First-principles data

[r²SCAN] GeNb3(PO4)6 (R3, No. 146): nearest neighbours (P–O) = 1.52 Å, nearest neighbours (Ge–O) = 1.87 Å, nearest neighbours (Nb–O) = 1.95 Å
[r2SCAN+rVV10] Y6Si2AsTe3 (C2/m, No. 12): absorption of a small sphere in water (400 to 700 nm) = 13 μm²/μm³, absorption of a small sphere in water (700 to 1350 nm) = 4.5 μm²/μm³
[r²SCAN] FeNp2N3 (Immm, No. 71): states at Fermi level with spin-orbit coupling = 0.71 per eV per atom
[r²SCAN] Sr3Al3N5 (P-1), at 300 K: lattice thermal conductivity = 5.5 W/(m K), isotopically pure lattice thermal conductivity = 5.5 W/(m K), lattice thermal conductivity in 100 nm grains = 3.1 W/(m K), lattice thermal diffusivity = 2.6 mm²/s, isochoric heat capacity = 2.11 MJ/(m³ K), heat capacity weighted anharmonic linewidth percent of frequency = 1.3
[r²SCAN] MgCd2ZnTe4 (Pmm2): energy of formation = -0.68 eV/atom
[r2SCAN+rVV10] a-SiOxNy (N/(N+O) = 0.73) (remark: a learned potential made the glass): harmonic heat capacity (500 K) = 0.958 J/(g K), harmonic heat capacity (600 K) = 1.03 J/(g K)
[HSE] amorphous MgAl2O4, interstitial N (remark: this method failed its lab check; a learned potential made the glass): standard deviation over sites of the transition level above valence band (-1/-3) = 0.43 eV, standard deviation over sites of the transition level above valence band (0/-3) = 0.21 eV
[HSE06 + spin-orbit coupling] tetragonal thallium indium ditelluride, electrons: highest power factor over relaxation time (300 K) = 12 ×10¹⁰ W/(m K² s), highest power factor over relaxation time (600 K) = 35 ×10¹⁰ W/(m K² s), highest power factor over relaxation time (900 K) = 58 ×10¹⁰ W/(m K² s)
[r2SCAN+rVV10] ZrSeCl (Pmmn, No. 59): nearest neighbours (Zr–Cl) = 2.59 Å, nearest neighbours (Zr–Se) = 2.66 Å
[r2SCAN with HSE06 band edges] AgI3O8 (Pnc2, No. 30), Sm dopant on an Ag site, Wyck. 2b, frac. coords. 0.5 0 0.03 (remark: further charges may be stable; 4f levels left out): transition level above valence band (+2/0) = 1.92 eV, transition level below conduction band (+2/0) = 1.81 eV
[r2SCAN+rVV10] SrCa8As6 (R-3, No. 148), absolute temperature 300 K: lattice thermal conductivity = 2.1 W/(m K), isotopically pure lattice thermal conductivity = 2.1 W/(m K), lattice thermal conductivity in 100 nm grains = 1.6 W/(m K), lattice thermal diffusivity = 1.5 mm²/s, isochoric heat capacity = 1.37 MJ/(m³ K), heat capacity weighted anharmonic linewidth percent of frequency = 2.6
[r²SCAN] BaInGaF6 (P3m1), (11-22) surface, ending in half a plane of F over InF, from the bulk band edges: surface ionization energy = 5.71 eV
[HISS+SOC] SnV2O6 (C2/c, No. 15): mean electron mass = 2.80 m_e
[r²SCAN] La3NiPt3 (Imm2, No. 44): unscreened plasma energy of free electrons = 3.38 eV, least unscreened plasma energy over polarisations = 2.41 eV, lowest plasmon = 11.24 eV, sunlight absorbed by an opaque piece = 46 %, daylight through a 10 nm film = 28 %, width of hyperbolic range = 0.00 eV
[r2SCAN+rVV10] Tl2PdSe2 (Pbam, No. 55), (110)-oriented surface, Tl termination above Se and Tl: tensile surface stress averaged over directions = 0.8 N/m
[r²SCAN] MoPt2GeSi2 (Pmc21): states at the Fermi level per eV per atom of its element (Mo 4d) = 0.43, states at the Fermi level per eV per atom of its element (Pt 5d) = 0.12, states at the Fermi level per eV per atom of its element (Ge 4s) = 0.039, states at the Fermi level per eV per atom of its element (Ge 4p) = 0.14, states at the Fermi level per eV per atom of its element (Si 3p) = 0.091